Calculated properties

rhombohedral KNbO3 [No. 160], -2.25% (0001) biaxial strain, out-of-plane dimension fixed; PET-MAD-S 1.6+D3(BJ) (machine-learned potential); strain energy: 12.99 meV per atom; mean in-plane stress σ_∥ (positive = tensile): -7.717 GPa
TiSiC2 [No. 156], +2% strain along [1-100], no Poisson relaxation; r²SCAN; strain energy: 4.904 meV per atom; uniaxial stress σ (positive in tension): 6.821 GPa
CdGa2S4 [No. 227], +2.4% strain along [001], no Poisson relaxation; MACE-MPA-0+D3(BJ) (machine-learned potential); strain energy: 3.393 meV per atom; uniaxial stress σ (positive in tension): 2.202 GPa
α-GeTe [R3m], -2% uniaxial strain along [1-100]; SevenNet-l3i5 (machine-learned potential); strain energy: 1.867 meV per atom; uniaxial stress σ (positive in tension): -1.032 GPa
alpha-quartz SiO2 [No. 152], +1% isotropic strain within the (0001) plane; PET-OMat-S+D3(BJ) (machine-learned potential); strain energy: 0.716 meV per atom; mean in-plane stress σ_∥ (positive = tensile): 0.906 GPa
Fe2PtNi [No. 47], +1.6% (010) biaxial strain, out-of-plane dimension fixed; EAM (force field); strain energy: 6.222 meV per atom; mean in-plane stress σ_∥ (positive = tensile): 5.090 GPa
Bi2O2Se [No. 139], +1.5% isotropic strain within the (001) plane; GGA-PBEsol; strain energy: 4.794 meV per atom; mean in-plane stress σ_∥ (positive = tensile): 2.912 GPa
wurtzite GaN [No. 186], -2.25% isotropic strain within the (0001) plane; GGA-PBEsol; strain energy: 16.33 meV per atom; mean in-plane stress σ_∥ (positive = tensile): -10.46 GPa
B1 MgO, +2% (111) biaxial strain, out-of-plane dimension fixed; rigid-ion Morse (force field); strain energy: 9.156 meV per atom; mean in-plane stress σ_∥ (positive = tensile): 7.339 GPa
ZnSiN2 [R-3m], -0.8% biaxial strain in the (0001) plane; PET-OMAD-S (machine-learned potential); strain energy: 2.060 meV per atom; mean in-plane stress σ_∥ (positive = tensile): -4.866 GPa
C [R-3m], +2.4% biaxial strain in the (0001) plane; rev-vdW-DF2; strain energy: 35.23 meV per atom; mean in-plane stress σ_∥ (positive = tensile): 25.92 GPa
WO3 [No. 221], -3% strain along [110], no Poisson relaxation; GGA-PBE; strain energy: 16.36 meV per atom; uniaxial stress σ (positive in tension): -12.96 GPa
LiF [No. 225], +2% isotropic strain within the (111) plane; GGA-PBEsol; strain energy: 2.456 meV per atom; mean in-plane stress σ_∥ (positive = tensile): 3.238 GPa
HAlO2 [Pmn21], +1.5% biaxial strain in the (001) plane; PBE+D3(BJ); strain energy: 3.973 meV per atom; mean in-plane stress σ_∥ (positive = tensile): 5.730 GPa
hexagonal BN, +0.75% isotropic strain within the (0001) plane; GFN1-xTB (tight binding); strain energy: 3.415 meV per atom; mean in-plane stress σ_∥ (positive = tensile): 7.806 GPa
CdHgS2 [No. 156], -3.6% isotropic strain within the (10-10) plane; r²SCAN; strain energy: 15.72 meV per atom; mean in-plane stress σ_∥ (positive = tensile): -2.571 GPa